DFT results

According to r2SCAN, SrSn2P2 in R-3m has a unit cell volume (hexagonal axes) of 393.2 Å³ and a number of formula units Z of 3. At the r2SCAN+rVV10 level, MoO3 (molybdic oxide) in C2 shows a unit cell volume (Z = 4) of 217.0 Å³. At the r2SCAN level, HoNi2B2C (holmium nickel borocarbide) in I4/mmm shows a unit cell volume of 127.6 Å³ and a number of formula units Z of 2. At the r2SCAN+D3(BJ) level, Cs2U2O7 (caesium diuranate) in C2/m shows a unit cell volume of 430.9 Å³ and a number of atoms in the cell of 22. At the r2SCAN+rVV10 level, Sc3AsTe3 in I4132 shows a unit cell volume (56 atoms) of 1481 Å³ and a volume per atom of 26.45 Å³. According to r2SCAN, SrPdSe in I4/mmm has a unit cell volume (24 atoms) of 698.2 Å³ and a volume per atom of 29.09 Å³. According to HSE06, C15 Ir2Np has a unit cell volume of 433.6 Å³ and a number of formula units Z of 8. At the PET-OMat-S (machine-learned potential) level, VNiSi in F-43m shows a unit cell volume of 163.6 Å³ and a number of atoms in the cell of 12. According to r2SCAN, Hg8Pr3 in R-3m has a unit cell volume (hexagonal axes) of 832.3 Å³ and a number of formula units Z of 3. At the PET-OMat-S (machine-learned potential) level, cubic potassium hexachlorotellurate(IV) shows a unit cell volume of 1119 Å³, a number of atoms in the cell of 36 and a volume per atom of 31.08 Å³. At the r2SCAN level, Bi2CdZn3P2N8 in P1 shows a unit cell volume (16 atoms) of 205.0 Å³. At the r2SCAN level, W3Ta4BH in Amm2 shows a unit cell volume (Z = 2) of 260.8 Å³. At the r2SCAN+rVV10 level, CdAgTeI in R3m shows a unit cell volume (hexagonal axes) of 416.6 Å³ and a number of atoms in the cell of 12. According to r2SCAN, In2Ag5La in Pm has a unit cell volume of 1192 Å³ and a number of atoms in the cell of 56. According to PET-OMat-S (machine-learned potential), GaSb (gallium(III) antimonide) in I-4m2 has a unit cell volume (4 atoms) of 96.97 Å³. At the PET-OMat-S (machine-learned potential) level, AlAs (aluminium arsenide) shows a unit cell volume of 188.4 Å³ and a number of formula units Z of 4. At the HSEsol level, SrH4O2Br2 in C2/m shows a unit cell volume of 375.2 Å³, a number of formula units Z of 2 and a volume per atom of 20.84 Å³. According to Stillinger-Weber (force field), Zn2SeTe in P3m1 has a unit cell volume (4 atoms) of 102.6 Å³. At the MACE-MPA-0 (machine-learned potential) level, HfTi2SrO6 in P4/mmm shows a unit cell volume of 117.9 Å³ and a number of formula units Z of 1. At the PBEsol level, Al3InAsSb3 in Amm2 shows a unit cell volume (16 atoms) of 462.9 Å³. According to EAM (force field), Cu2AuPtPd in Cm has a unit cell volume (10 atoms) of 138.2 Å³ and a volume per atom of 13.82 Å³. At the rev-vdW-DF2 level, TaSi4C3Ge2 in R3m shows a unit cell volume (hexagonal axes) of 419.0 Å³ and a number of formula units Z of 3. At the r2SCAN level, AlAu2Zr3 in Fd-3m shows a unit cell volume (96 atoms) of 1889 Å³. At the r2SCAN level, K2GeAs2 in Ibam shows a unit cell volume (20 atoms) of 617.5 Å³ and a volume per atom of 30.88 Å³. According to PBE, Ge3SSeTe in Cm has a unit cell volume of 297.3 Å³, a number of formula units Z of 2 and a volume per atom of 24.78 Å³. At the PBEsol level, Ag3LiCs2Cl4I2 in P1 shows a unit cell volume of 378.9 Å³ and a number of formula units Z of 1. According to MS2, delafossite palladium cobalt oxide has a unit cell volume (hexagonal axes, Z = 3) of 122.5 Å³. At the r2SCAN level, InV8C4 in C2/m shows a unit cell volume (Z = 2) of 299.8 Å³. At the PBEsol level, Ru2Sr3S7 in I4/mmm shows a unit cell volume (Z = 2) of 495.8 Å³ and a volume per atom of 20.66 Å³. According to MACE-MPA-0 (machine-learned potential), CaBaS2 in R-3m has a unit cell volume (hexagonal axes) of 341.0 Å³ and a number of formula units Z of 3. At the PBE level, CaF2-type Ga2Pt shows a unit cell volume (12 atoms) of 217.0 Å³ and a volume per atom of 18.08 Å³. According to TPSS, Al3PtIr2 in P4/mmm has a unit cell volume (Z = 1) of 83.72 Å³.